First-principles data

When BaBe(PO4)F in Cc, No. 9 is calculated with diffusion Monte Carlo on cohesion (with LDA's fixed nodes, against r2SCAN), the diffusion Monte Carlo correction to the cohesive energy is -0.07 eV/atom.
When Cs2SiH6 in Fm-3m, No. 225 is calculated with diffusion Monte Carlo on cohesion (with LDA's fixed nodes, against r2SCAN), the diffusion Monte Carlo correction to the cohesive energy is 0.06 eV/atom.
We ran diffusion Monte Carlo on cohesion (with LDA's fixed nodes, against r2SCAN+rVV10) on 24R-carborundum in R3m, No. 160 and found that its diffusion Monte Carlo correction to the cohesive energy is -0.09 eV/atom.
We ran diffusion Monte Carlo on cohesion (with LDA's fixed nodes, against r2SCAN) on CaSi2O5 in P-1 and found that its diffusion Monte Carlo correction to the cohesive energy is 0.05 eV/atom.
When MgB2C2 in Pbcn is calculated with diffusion Monte Carlo on cohesion (with LDA's fixed nodes, against r2SCAN+rVV10), the diffusion Monte Carlo correction to the cohesive energy is -0.24 eV/atom.
We ran diffusion Monte Carlo on cohesion (with LDA's fixed nodes, against r2SCAN) on Mg3ZnO4 in I4/mmm and found that its diffusion Monte Carlo correction to the cohesive energy is -0.12 eV/atom.